silver lanthanum tungstate (LaAgW2O8) (space group No. 82) | PET-OMAD-S (machine-learned potential) | shear modulus (Hill average): 16.99 GPa | Young's modulus (Hill average): 47.64 GPa | elastic constant C11: 107.2 GPa | elastic constant C12: 64.67 GPa | elastic constant C13: 68.46 GPa | elastic constant C33: 112.7 GPa
VRh3Al2 (space group No. 123) | r2SCAN | elastic constant (C11): 384 GPa | elastic constant (C12): 75.9 GPa | elastic constant (C13): 177 GPa | elastic constant (C33): 304 GPa | elastic constant (C44): 133 GPa | elastic constant (C66): 107 GPa
Si0.5Ge0.5–Si heterointerface, coherently strained to (001)-oriented Si0.5Ge0.5 | HSE06 with spin–orbit coupling | electron barrier from the first layer into the second: -0.440 eV | hole barrier from the first layer into the second: 0.264 eV | calculated first layer's gap: 0.968 eV | calculated second layer's gap: 0.793 eV; vs experiment: the interface of Si with Si0.5Ge0.5: conduction band offset = 130 meV (Si0.5Ge0.5's edge is the higher, film, strained, on Si0.75Ge0.25 buffer, error 60 meV, in situ x-ray photoemission), valence band offset = 240 meV (Si0.5Ge0.5's edge is the higher, film, strained, on Si0.75Ge0.25 buffer, error 60 meV, in situ x-ray photoemission)
TiNbMo4 (space group Cmmm) | r2SCAN | resistivity times mean free path along worst axis: 12.9 ×10⁻¹⁶ Ω m²
BiIn2IrO8 (space group No. 65) | r2SCAN | net magnetic moment: 0.00 μB/atom
Lu4Hf3O12 (space group No. 2) | r2SCAN | bulk over shear modulus: 2.10 | longitudinal sound speed: 5.49 km/s | transverse sound speed: 2.96 km/s | mean sound speed: 3.31 km/s | Debye temperature: 423 K | minimum lattice thermal conductivity: 1.2 W/(m K)
SrNiCuZn (space group No. 160), platinum substituting for nickel (Pt_Ni), 1 in 8 | WC | density of states within about 0.4 eV of the Fermi level: 0.498 states/eV per atom
LaB2C (space group No. 166) | r2SCAN | permittivity at 633 nm (ε1): 5.1 | permittivity at 633 nm (ε2): 12
BaCuScTe3 (space group Cmcm) | r2SCAN+rVV10 | bulk over shear modulus: 1.76 | longitudinal sound speed: 3.64 km/s | transverse sound speed: 2.07 km/s | mean sound speed: 2.30 km/s | Debye temperature: 223 K | minimum lattice thermal conductivity: 0.46 W/(m K)
CsLuInF7 (space group Amm2) | SOGGA | volume: 16.3 Å³/atom
NbCo2Cu (space group No. 123) | r2SCAN | plasma frequency: 1.75 eV | rms Fermi velocity: 3.28 ×10⁵ m/s | resistivity times mean free path: 58.2 ×10⁻¹⁶ Ω m² | lowest plasma frequency: 1.61 eV | highest plasma frequency: 1.99 eV | resistivity times mean free path along best axis: 48.0 ×10⁻¹⁶ Ω m²
YIn(PO4)2 (space group I-4m2) | r2SCAN | mean phonon frequency (Y): 215 cm-1 | mean phonon frequency (In): 152 cm-1 | mean phonon frequency (P): 642 cm-1 | mean phonon frequency (O): 511 cm-1
CoNi2Ga (space group No. 123) | SevenNet-l3i5 (machine-learned potential) | volume: 11.5 Å³/atom
Ti3MnCo4 (space group No. 229), (321) facet | r2SCAN | surface energy: 2.64 J/m2
Cu5Zn7 (space group C2/m) | r2SCAN | volume: 12.7 Å³/atom
Mo2FePt (space group No. 47) | r2SCAN | net magnetic moment: 0.00 μB/atom